First-principles data

FeSnAs (space group P4/nmm)
functional: r²SCAN+rVV10
unit cell volume (78 atoms): 1524 Å³
volume per atom: 19.54 Å³

PbSn3O4 (space group Cm)
functional: rev-vdW-DF2
unit cell volume: 290.9 Å³
number of atoms in the cell: 16

AlPt2CdBa (space group I-4m2)
functional: AM05
unit cell volume: 219.2 Å³
number of formula units Z: 2

BeZnTe2 (space group I-42d)
functional: r²SCAN+rVV10
unit cell volume (16 atoms): 401.3 Å³

CuKCl2 (space group I-42d)
functional: CHGNet 0.3.0 (machine-learned potential)
unit cell volume: 396.7 Å³
number of formula units Z: 4
volume per atom: 24.79 Å³

AgCuBi (space group I4/mmm)
functional: PET-MAD-S 1.6 (machine-learned potential)
unit cell volume (12 atoms): 241.7 Å³

half-Heusler CoZrSb (space group F-43m)
functional: GGA-PBEsol
unit cell volume: 218.6 Å³
number of atoms in the cell: 12

Pd3Ni3Mo2W (space group Pmmm)
functional: r²SCAN
unit cell volume: 242.3 Å³
number of formula units Z: 2

SrPt2GeAl (space group I-4m2)
functional: MACE-MPA-0 (machine-learned potential)
unit cell volume (Z = 2): 203.4 Å³

trirutile Ta2CoO6
functional: PBE+U
unit cell volume (Z = 2): 211.9 Å³

C7H20ClO2PSi2 (space group P-1)
functional: r²SCAN+rVV10
unit cell volume (Z = 2): 642.8 Å³
volume per atom: 9.740 Å³

cubic perovskite CoKF3
functional: B3LYP
unit cell volume (Z = 1): 69.60 Å³

ScTeSe4 (space group C2/m)
functional: optB86b-vdW
unit cell volume: 309.2 Å³
number of atoms in the cell: 12
volume per atom: 25.77 Å³

Ta3W4Mo (space group Pmm2)
functional: PET-OMAD-S (machine-learned potential)
unit cell volume: 132.8 Å³
number of formula units Z: 1

Ti11Li4O24 (space group P1)
functional: r²SCAN
unit cell volume: 419.6 Å³
number of atoms in the cell: 39

WNbGaS5 (space group P1)
functional: r²SCAN+rVV10
unit cell volume: 1560 Å³
number of formula units Z: 10
volume per atom: 19.50 Å³

Pb2GeSi7 (space group Imm2)
functional: rev-vdW-DF2
unit cell volume: 483.9 Å³
number of atoms in the cell: 20

chalcopyrite AlAgTe2
functional: r²SCAN
unit cell volume (Z = 4): 490.9 Å³

Re4TiZr (space group P63mc)
functional: GGA-PBEsol
unit cell volume (12 atoms): 198.0 Å³

Ag2SrS2 (space group I41/amd)
functional: r²SCAN+rVV10
unit cell volume: 465.8 Å³
number of atoms in the cell: 20

VPaRbO4 (space group Imma)
functional: r²SCAN+U
unit cell volume: 462.6 Å³
number of formula units Z: 4

In2SbAs (space group P-6m2)
functional: r²SCAN
unit cell volume: 311.0 Å³
number of formula units Z: 3

V2O5 (space group P212121)
functional: r²SCAN+U
unit cell volume: 409.6 Å³
number of formula units Z: 4

WO2S (space group P4/mmm)
functional: GGA-PBE
unit cell volume (4 atoms): 69.50 Å³